DFT results

| formula | space group | method | main EELS peak energy (TDDFT) [eV] |
|---|---|---|---|
| Co(SCN)2 (cobalt thiocyanate) | C2/m, #12 | time-dependent r²SCAN | 20.4 |